- C16H13ClO3 (space group P-1): r2SCAN + SOC valence spin splitting 0.00 meV, valence spin splitting coefficient α 0.00 eV Å, conduction spin splitting 0.00 meV, conduction spin splitting coefficient α 0.00 eV Å
- K2UTiN4 (space group P2/m): r2SCAN + SOC valence spin splitting 0.00 meV, valence spin splitting coefficient α 0.00 eV Å, conduction spin splitting 0.00 meV, conduction spin splitting coefficient α 0.00 eV Å
- C9H7N3O (space group C2/c): r2SCAN + SOC valence spin splitting 0.00 meV, valence spin splitting coefficient α 0.00 eV Å, conduction spin splitting 0.00 meV, conduction spin splitting coefficient α 0.00 eV Å
- C16H8F2N2O2 (space group P2_1/c): r2SCAN + SOC valence spin splitting 0.00 meV, valence spin splitting coefficient α 0.00 eV Å, conduction spin splitting 0.00 meV, conduction spin splitting coefficient α 0.00 eV Å
- ZnSiP (space group C2/m): r2SCAN + SOC valence spin splitting 0.00 meV, valence spin splitting coefficient α 0.00 eV Å, conduction spin splitting 0.00 meV, conduction spin splitting coefficient α 0.00 eV Å
- Ba4Ge2Te5Se3 (space group P1): r2SCAN + SOC valence spin splitting 0.00 meV, valence spin splitting coefficient α 0.13 eV Å, conduction spin splitting 0.00 meV, conduction spin splitting coefficient α 0.14 eV Å
- Ca2MgTeO6 (space group C2/m): r2SCAN + SOC valence spin splitting 0.00 meV, valence spin splitting coefficient α 0.00 eV Å, conduction spin splitting 0.00 meV, conduction spin splitting coefficient α 0.00 eV Å
- Ba2OS (space group Pmn2_1): r2SCAN + SOC valence spin splitting 0.00 meV, valence spin splitting coefficient α 0.09 eV Å, conduction spin splitting 0.00 meV
- K4Sn3Se8 (space group Ccce): r2SCAN + SOC valence spin splitting 0.00 meV, valence spin splitting coefficient α 0.00 eV Å, conduction spin splitting 0.00 meV, conduction spin splitting coefficient α 0.00 eV Å
- C18H17N3O2 (space group P-1): r2SCAN + SOC valence spin splitting 0.00 meV, valence spin splitting coefficient α 0.00 eV Å, conduction spin splitting 0.00 meV, conduction spin splitting coefficient α 0.00 eV Å
- La3(SeO3)4F (space group P6_3mc): r2SCAN + SOC valence spin splitting 9 meV, conduction spin splitting 0.00 meV
- CsTl3In2Cl6 (space group C2/m): r2SCAN + SOC valence spin splitting 0.00 meV, valence spin splitting coefficient α 0.00 eV Å, conduction spin splitting 0.00 meV, conduction spin splitting coefficient α 0.00 eV Å